Computed values

The (10-11) facet of NiCo5 (space group P-62m, #189) (terminated by a half layer of Co, with Co, Co and Ni beneath) was studied in r2SCAN, where its work function equals 4.31 eV.
Within PBEsol, Li2AgPSe4 (space group I-42m, #121) is found to have a hole conductivity effective mass (directional harmonic mean) of 0.961 m₀.
Within r2SCAN, MnCrV2Si (space group R3m, #160) is found to have a shear modulus of elasticity of 112 GPa and a Young's modulus of elasticity of 262 GPa.
Within r2SCAN with HSE06 band edges, a N dopant on an O site (N_O) in Ba3V2O18P4 (space group P-1, #2) (2i site at (0.05, 0.48, 0.13), in equilibrium with the host's decomposition products) is found to have an E_f(q = +3, EF = E_VBM) of 0.77 eV, an E_f(q = +2, EF = E_VBM) of 1.13 eV, an E_f(q = +1, EF = E_VBM) of 2.60 eV, an E_f(q = 0, EF = E_VBM) of 4.58 eV and an E_f(q = -1, EF = E_VBM) of 6.65 eV.